Computed values

* trigonal Ba3LaSn2O9 in P-3m1, No. 164: DFT-r2SCAN ΔE_hull 93 meV atom⁻¹, cohesive energy 5.38 eV per atom, DOS at EF 0.51 per eV per atom, Sommerfeld constant without mass enhancement 18.0 mJ/(mol K²), crystal density 6.49 g cm⁻³, DFT+SOC formation energy -2.574 eV per atom